First-principles data

Formula & Symmetry & Theory & Result \\
\hline
Y3Co7Au2 & Pmma, orthorhombic & DFT-r2SCAN & volume of the conventional unit cell 394.1 Å³; number of formula units Z 2 \\
ScMgPt2 & P4/mmm, tetragonal & r2SCAN+rVV10 & volume of the conventional unit cell 65.72 Å³; number of atoms in the cell 4; volume per atom 16.43 Å³ \\
LaLuCu2O5 & Cm, monoclinic & DFT-r2SCAN & volume of the conventional unit cell (18 atoms) 232.0 Å³ \\
Li3Co2VO6 & C2/m, monoclinic & DFT-PBEsol & volume of the conventional unit cell (Z = 2) 195.9 Å³; volume per atom 8.163 Å³ \\
Mg3InN3 & P4/mmm, tetragonal & DFT-HSE06 & volume of the conventional unit cell (Z = 1) 87.95 Å³ \\
Na3LuI6 & R3, rhombohedral & DFT-PBEsol & volume of the conventional unit cell (hexagonal axes, 30 atoms) 1119 Å³ \\
TaAgCu2 & P4/mmm, tetragonal & DFT-r2SCAN & volume of the conventional unit cell (4 atoms) 58.48 Å³ \\
ScInS3 & P2/m & DFT-PBEsol & volume of the conventional unit cell 266.7 Å³; number of atoms in the cell 10; volume per atom 26.67 Å³ \\